Simulation summary

compound  symmetry  functional  result
Ba10As3P3  Amm2  PBEsol  unit cell volume (32 atoms) 1133 Å³; volume per atom 35.41 Å³
Ba3Ta5O15  P4/mbm  r2SCAN  unit cell volume 635.7 Å³; number of atoms in the cell 46
FeLi2P2Te6  P312  PBE  unit cell volume (11 atoms) 296.8 Å³
AuRu2Nb  P4/mmm  r2SCAN  unit cell volume 60.64 Å³; number of atoms in the cell 4
LaYO3  P-6m2  r2SCAN  unit cell volume (Z = 1) 103.4 Å³
AgCu7  P-6m2  PBEsol  unit cell volume 106.1 Å³; number of atoms in the cell 8
MgSc2Ta  Cmmm  PET-MAD-S 1.6 (machine-learned potential)  unit cell volume 175.9 Å³; number of atoms in the cell 8; volume per atom 21.98 Å³
FeNi  C2/m  SevenNet-0 (machine-learned potential)  unit cell volume 89.10 Å³; number of formula units Z 4; volume per atom 11.14 Å³